Computed values

r2SCAN+SOC run on CuMgCa (#129), Cu-site Au (Au(Cu)), Au doping level: 12.5% finished: density of states N(E) averaged over approximately E_F ± 0.4 eV = 0.535 states/eV per atom
rSCAN run on TiMoZnAl (Pmmm) finished: density of states N(E) averaged over approximately E_F ± 0.2 eV = 0.466 states/eV per atom, Fermi-surface average of v_F = 4.449 10⁵ m/s
r²SCAN run on Pd5MgAs (#123) finished: mean imaginary part of the interband dielectric function from 800 to 2500 nm = 33
r2SCAN+rVV10 run on C18H12CoN2S2 (#14) finished: mean atoms-in-molecules (AIM) charge on N = -1.33 e, mean atoms-in-molecules (AIM) charge on H = 0.06 e, mean atoms-in-molecules (AIM) charge on Co = 1.10 e, mean atoms-in-molecules (AIM) charge on C = 0.08 e, mean atoms-in-molecules (AIM) charge on S = -0.34 e
r2SCAN+rVV10 run on Cu2MoSe4 (I-42m), sheet, 1 layer finished: cleavage energy E_cl = 0.34 J m⁻²
r2SCAN+rVV10 run on PtRb2I4Br2 (#139) finished: electron occupation of the 4p subshell per rubidium atom = 6.0, mean energy of the filled rubidium 4p states measured from the valence band edge = -10.22 eV, electron occupation of the 5d subshell per platinum atom = 8.4, mean energy of the filled platinum 5d states measured from the valence band edge = -3.81 eV, electron occupation of the 5p subshell per iodine atom = 5.3, mean energy of the filled iodine 5p states measured from the valence band edge = -1.79 eV
r²SCAN run on Pt6CoV2 (#69) finished: atomic volume = 14.4 A^3/atom
HSE06+D3 run on ordered BiSe1.5S0.5 (#8) finished: computed direct band gap = 1.502 eV
r2SCAN+rVV10 run on AgCeBaS3 (#63) finished: energy above the hull (EAH) = 0.0 meV/atom, E_coh = 5.07 eV/atom, ρ_calc = 5.24 g/cm³
r2SCAN+U run on FeBa2O4 (#14) finished: energy above the hull (EAH) = 34 meV/atom, ρ_calc = 5.51 g/cm³
r²SCAN run on monoclinic HfO2 (#14), complex of Hf-site Al and O-site S (Al(Hf)–S(O)) (remark: Al_Hf–S_O(+7) has rearranged away from the named sites; the host may rearrange around Al_Hf–S_O(+7); Al_Hf–S_O(+7) may not be converged; a level of Al_Hf–S_O may be missing) finished: metastable (+7/+6) transition level above the valence band = 0.36 eV
r2SCAN+SOC run on SnZn2GeN4 (#31), electron carriers finished: peak τ-scaled power factor σS²/τ at room temperature = 1.4 ×10¹⁰ W/(m K² s), peak τ-scaled power factor σS²/τ at 600 K = 4.0 ×10¹⁰ W/(m K² s), peak τ-scaled power factor σS²/τ at 900 K = 7.2 ×10¹⁰ W/(m K² s)